{"compound": "monoclinic K2 La2 S6 U1", "space_group": "C2/m", "method": "r2SCAN+rVV10", "mean K Bader volume [Å³]": 22.2, "mean La Bader volume [Å³]": 21.5, "mean U Bader volume [Å³]": 19.9, "mean S Bader volume [Å³]": 36.0}